Ca2SnO4 (P42/ncm, #138) | r2SCAN | volume of the conventional unit cell (28 atoms) 379.7 Å³
Ir2CoAl3 (P-3m1, #164) | SevenNet-l3i5 (machine-learned potential) | volume of the conventional unit cell 78.49 Å³ | number of formula units Z 1
BaCu2AlSe4 (I222, #23) | r2SCAN+rVV10 | volume of the conventional unit cell 388.3 Å³ | number of atoms in the cell 16
Cd5HgS4Te2 (P1, #1) | HSE06 | volume of the conventional unit cell (Z = 1) 342.1 Å³
alpha-tetrathiafulvalene (C6H4S4) (P21/c) | r2SCAN+D4 | volume of the conventional unit cell (Z = 2) 383.9 Å³ | volume per atom 13.71 Å³
Ba4PdAs (P2/m) | r2SCAN+rVV10 | volume of the conventional unit cell 293.5 Å³ | number of formula units Z 1
La3Pb2Ga (P-3m1) | PBEsol | volume of the conventional unit cell 176.7 Å³ | number of atoms in the cell 6
Ca2Mn2Ge2N (C2/m, #12) | r2SCAN | volume of the conventional unit cell (14 atoms) 248.2 Å³
TiVPtS6 (Cm, #8) | r2SCAN+D3(BJ) | volume of the conventional unit cell (Z = 2) 335.2 Å³
AgRu (P4/mmm) | PBEsol | volume of the conventional unit cell (Z = 1) 29.88 Å³
HfTiNS (P63mc, #186) | HSEsol+SOC | volume of the conventional unit cell 102.9 Å³ | number of atoms in the cell 8
TiWN (P3m1, #156) | PBE | volume of the conventional unit cell 36.93 Å³ | number of formula units Z 1
Nb2Ta5 (I4/mmm, #139) | PBEsol | volume of the conventional unit cell (Z = 2) 246.6 Å³
3R-NbS2 | HSE06+D3(BJ) | volume of the conventional unit cell (hexagonal axes, 9 atoms) 162.6 Å³
SnSi4C (P3m1, #156) | rev-vdW-DF2 | volume of the conventional unit cell 218.6 Å³ | number of atoms in the cell 12
AgLiMnAsTe4 (I-4, #82) | PET-OMat-S (machine-learned potential) | volume of the conventional unit cell (16 atoms) 505.7 Å³
Ge3MoN4 (C2, #5) | r2SCAN | volume of the conventional unit cell 1947 Å³ | number of atoms in the cell 144
Sc3HfZr2P6 (C2/m) | r2SCAN+rVV10+SOC | volume of the conventional unit cell (24 atoms) 439.8 Å³
In2N (R-3m, #166) | HSE06 | volume of the conventional unit cell (hexagonal axes, 18 atoms) 309.5 Å³ | volume per atom 17.20 Å³
Mg6SnO8 (Fm-3m, #225) | HSE06 | volume of the conventional unit cell 620.4 Å³ | number of atoms in the cell 60 | volume per atom 10.34 Å³
GaAl4BAs6 (Cm) | rMS-RPBEl | volume of the conventional unit cell (Z = 2) 521.9 Å³
Y(TeO3)F (P21/m, #11) | r2SCAN | volume of the conventional unit cell (12 atoms) 211.8 Å³ | volume per atom 17.65 Å³
ZnMo2O4 (Pbcm, #57) | r2SCAN+U | volume of the conventional unit cell 345.0 Å³ | number of formula units Z 4
Ca3AgGa2 (P4/mmm, #123) | r2SCAN | volume of the conventional unit cell (Z = 1) 147.3 Å³ | volume per atom 24.54 Å³
Hg3Zn2Se2Te3 (Imm2) | SevenNet-0 (machine-learned potential) | volume of the conventional unit cell 622.4 Å³ | number of formula units Z 2
ε-Fe3N | SevenNet-0 (machine-learned potential) | volume of the conventional unit cell (Z = 2) 81.06 Å³
Ag18PdN6Se5O18 (P1) | r2SCAN | volume of the conventional unit cell 704.2 Å³ | number of formula units Z 1
Zr2I3Br (Cm, #8) | r2SCAN+rVV10 | volume of the conventional unit cell 368.3 Å³ | number of atoms in the cell 12
CaFe2PbO6 (P4/mmm, #123) | PET-OMat-S (machine-learned potential) | volume of the conventional unit cell 116.9 Å³ | number of atoms in the cell 10
TiVCl4 (P2/c, #13) | r2SCAN+rVV10 | volume of the conventional unit cell 257.4 Å³ | number of atoms in the cell 12
MgSiF6 (Fm-3m, #225) | PET-MAD-S 1.6 (machine-learned potential) | volume of the conventional unit cell (32 atoms) 391.9 Å³
Li2CuAs (P63/mmc) | PET-OMAD-S (machine-learned potential) | volume of the conventional unit cell 116.7 Å³ | number of atoms in the cell 8